DFT results

compound	symmetry	method	result
ClFRb	I4/mmm, No. 139	SevenNet-l3i5 (machine-learned potential)	volume of the conventional unit cell (Z = 4) 314.5 Å³
ordered Mg0.25Cd0.75O	Cmmm, No. 65	DFT-PBEsol	volume of the conventional unit cell (16 atoms) 193.8 Å³
yttrium silver fluoride (YAgF4)	P4/mmm, No. 123	DFT-r2SCAN	volume of the conventional unit cell (Z = 1) 85.17 Å³; volume per atom 14.20 Å³
magnesium cobalt boride (Mg2Co5B4)	Fmmm, No. 69	DFT-r2SCAN	volume of the conventional unit cell (Z = 4) 447.5 Å³
intermetallic Ta3W2Al6	Cmmm, No. 65	PET-OMAD-S (machine-learned potential)	volume of the conventional unit cell (22 atoms) 345.4 Å³
As4CdGeHgSn	I-4, No. 82	r2SCAN+rVV10	volume of the conventional unit cell 423.8 Å³; number of formula units Z 2
GeHfO3	Pm-3m, No. 221	DFT-PBE	volume of the conventional unit cell (5 atoms) 68.75 Å³
intermetallic CsKAl2Pb2	P4mm, No. 99	SCAN+rVV10	volume of the conventional unit cell 200.8 Å³; number of atoms in the cell 6
Cs2O4SiZn	Cmc2_1, No. 36	DFT-r2SCAN	volume of the conventional unit cell (Z = 4) 591.4 Å³
strontium copper oxide (SrCu2O4)	I4_1/a, No. 88	DFT-PBEsol	volume of the conventional unit cell 332.1 Å³; number of atoms in the cell 28
intermetallic YAu4In	Cmmm, No. 65	SOGGA11	volume of the conventional unit cell (12 atoms) 239.0 Å³
LiAuF6	R-3	DFT-r2SCAN	volume of the conventional unit cell (hexagonal axes, Z = 3) 291.1 Å³
intermetallic ErFe8Al4	I4/mmm, No. 139	DFT-r2SCAN	volume of the conventional unit cell 361.4 Å³; number of formula units Z 2; volume per atom 13.90 Å³
S28Si4SnY12	P1, No. 1	r2SCAN+rVV10	volume of the conventional unit cell 949.5 Å³; number of atoms in the cell 45
yttrium telluride (Y2Te)	C2/m, No. 12	r2SCAN+rVV10	volume of the conventional unit cell 349.8 Å³; number of formula units Z 4
Be4Hg3S6Se	R3m, No. 160	PET-OMat-S (machine-learned potential)	volume of the conventional unit cell (hexagonal axes, Z = 3) 826.5 Å³
intermetallic RuCu	C2/m, No. 12	DFT-r2SCAN	volume of the conventional unit cell (Z = 80) 2002 Å³
rubidium palladium iodide (Rb2PdI5)	P4/mmm, No. 123	r2SCAN+rVV10	volume of the conventional unit cell 337.2 Å³; number of atoms in the cell 8; volume per atom 42.15 Å³
magnesium copper oxide (MgCuO2)	Cmme, No. 67	DFT-PBEsol	volume of the conventional unit cell 149.8 Å³; number of atoms in the cell 16
intermetallic WPtNi6	P4/mmm, No. 123	DFT-HSE06	volume of the conventional unit cell (8 atoms) 93.24 Å³; volume per atom 11.65 Å³
praseodymium gallium oxide (PrGaO3)	Pm-3m, No. 221	MACE-MPA-0 (machine-learned potential)	volume of the conventional unit cell 59.05 Å³; number of atoms in the cell 5; volume per atom 11.81 Å³
indium gallium antimonide (In3GaSb4)	P-43m, No. 215	PET-OMAD-S (machine-learned potential)	volume of the conventional unit cell 263.9 Å³; number of formula units Z 1; volume per atom 32.99 Å³
ZnV2O6	Pbcn	DFT-r2SCAN	volume of the conventional unit cell (36 atoms) 361.1 Å³
iridium chromium silicide (Ir2CrSi)	I4/mmm, No. 139	DFT-r2SCAN	volume of the conventional unit cell (8 atoms) 106.2 Å³
ordered Mo0.75W0.25N	P-6m2, No. 187	DFT-r2SCAN	volume of the conventional unit cell (8 atoms) 80.94 Å³
potassium ruthenium oxide (K4RuO4)	C2/m, No. 12	DFT-PBEsol	volume of the conventional unit cell 334.3 Å³; number of atoms in the cell 18; volume per atom 18.57 Å³
zirconium tungsten germanide (Zr2WGe2)	P4/mbm, No. 127	DFT-PBEsol	volume of the conventional unit cell (Z = 2) 173.7 Å³
YCo2In	Pmma	DFT-PBEsol	volume of the conventional unit cell (8 atoms) 137.8 Å³
BrNbS	F-43m, No. 216	DFT-r2SCAN	volume of the conventional unit cell 1104 Å³; number of atoms in the cell 48
intermetallic NbFe2Rh3	C2/m, No. 12	DFT-r2SCAN	volume of the conventional unit cell (Z = 2) 168.2 Å³; volume per atom 14.02 Å³
magnesium lanthanum platinum phosphide (MgLaPt2P2)	P-3m1, No. 164	DFT (LDA)	volume of the conventional unit cell 108.1 Å³; number of formula units Z 1
Al2BN3	P3m1, No. 156	DFT-r2SCAN	volume of the conventional unit cell 107.7 Å³; number of atoms in the cell 12